compound	space group	system	functional	result
europium erbium yttrium telluride Eu7Er8YTe16	R-3m	-	r2SCAN+rVV10	volume 30 Å³ per atom
ordered Hg0.2Zn0.8S0.8Te0.2	R3m	-	PBEsol	formation energy -0.6 eV per atom
In6SnBi intermetallic	P4/mmm	-	r²SCAN	electrons per atom (filled shells, In 5s) 1.4; band centre from the Fermi level (filled shells, In 5s) -4.41 eV; electrons per atom (filled shells, In 5p) 1.6; band centre from the Fermi level (filled shells, In 5p) -3.72 eV; electrons per atom (filled shells, Sn 5s) 1.6; band centre from the Fermi level (filled shells, Sn 5s) -6.53 eV
Mg2InPN4	Pmn21	substitutional Pr impurity at the In site, reservoirs: phases into which the host would decompose	r2SCAN with HSE06 band edges	formation energy with Fermi level at valence band top (charge +1) 0.38 eV; formation energy with Fermi level at valence band top (charge 0) 0.48 eV
ternary skutterudite Rh2Ge3Se3 (01-12)	R-3	top layer Ge, then Ge2Se2, from the bulk band edges	HSE06	surface electron affinity 3.7 eV
potassium sodium mercury arsenide K2Na2HgAs2	R-3m	-	PBEsol+SOC	lowest optical phonon at the zone centre (negative if imaginary) 32.34 cm⁻¹
scandium titanium oxide ScTiO	P4/nmm	-	r²SCAN	elongation of the equilibrium shape 1; flatness of the equilibrium shape 1.17; share of the equilibrium shape on its main form of face 45.7 %; mean surface energy of the equilibrium shape 1.38 J/m²; formation energy of a 5 nm particle -1.956 eV per atom
ScMgAuZn intermetallic	F-43m	-	r²SCAN	absorption of a small sphere in water (400 to 700 nm) 22 μm²/μm³; absorption of a small sphere in water (700 to 1350 nm) 4.9 μm²/μm³
HfRhSn	F-43m	-	r²SCAN	colour CIELAB (L*) 74; colour CIELAB (a*) -9; colour CIELAB (b*) -4; colour CIELAB (C*) 9
ordered Mg0.5Cd0.5Te0.25Se0.75	C2	interstitial Na	r2SCAN+rVV10	volume that one added Na atom takes up 19.1 Å³; change of the cell's net moment with one Na atom added 0.00 μB
Mg2SiS4	Fd-3m	-	r2SCAN+rVV10	magnetic moment 0.0 μB per atom
Tl9CeTe6	I4/m	-	r2SCAN+rVV10	electron mass (in the ab plane) 0.27 m_e; electron mass (along c) 0.16 m_e